* monoclinic Cu5In2S7 in C2: r2SCAN electrons per atom (filled shells, Cu 3d) 9.6, band centre from the Fermi level (filled shells, Cu 3d) -2.29 eV, electrons per atom (filled shells, In 5s) 1.0, band centre from the Fermi level (filled shells, In 5s) -6.78 eV, electrons per atom (filled shells, In 5p) 1.5, electrons per atom (filled shells, S 3p) 4.8
* rhombohedral HfZrCN in R3m: r2SCAN electrons per atom (filled shells, Hf 5d) 2.5, band centre from the Fermi level (filled shells, Hf 5d) -4.32 eV, electrons per atom (filled shells, Zr 4d) 2.6, band centre from the Fermi level (filled shells, Zr 4d) -4.09 eV, electrons per atom (filled shells, C 2p) 3.4, band centre from the Fermi level (filled shells, C 2p) -3.58 eV
* triclinic Eu2(C2O4)(HPO3)2·4H2O in P-1: r2SCAN electrons per atom (filled shells, Eu 5d) 1.1, band centre from the valence band top (filled shells, Eu 5d) -3.49 eV, electrons per atom (filled shells, Eu 4f) 6.1, band centre from the valence band top (filled shells, Eu 4f) -0.88 eV, electrons per atom (filled shells, H 1s) 0.5, band centre from the valence band top (filled shells, H 1s) -5.48 eV
* monoclinic La2ZnSi in P21/m: r2SCAN electrons per atom (filled shells, Si 3p) 3.2, band centre from the Fermi level (filled shells, Si 3p) -1.90 eV
* Ca3Pm2UN6 in C2/m: r2SCAN electrons per atom (filled shells, N 2p) 4.2, band centre from the valence band top (filled shells, N 2p) -1.30 eV
* monoclinic Mg2ScTaN4 in P2/m: r2SCAN electrons per atom (filled shells, Sc 3d) 1.4, band centre from the valence band top (filled shells, Sc 3d) -2.84 eV, electrons per atom (filled shells, Ta 5d) 2.7, band centre from the valence band top (filled shells, Ta 5d) -4.05 eV, electrons per atom (filled shells, N 2p) 4.5, band centre from the valence band top (filled shells, N 2p) -2.76 eV
* orthorhombic La5Ni2Al3 in Cmcm: r2SCAN electrons per atom (filled shells, La 5d) 2.3, band centre from the Fermi level (filled shells, La 5d) -1.57 eV, electrons per atom (filled shells, La 4f) 0.2, band centre from the Fermi level (filled shells, La 4f) -1.15 eV, electrons per atom (filled shells, Ni 3d) 8.9, band centre from the Fermi level (filled shells, Ni 3d) -2.05 eV
* monoclinic La4RhGe in P21/m: r2SCAN electrons per atom (filled shells, Ge 4s) 1.4, band centre from the Fermi level (filled shells, Ge 4s) -7.92 eV, electrons per atom (filled shells, Ge 4p) 3.0, band centre from the Fermi level (filled shells, Ge 4p) -1.75 eV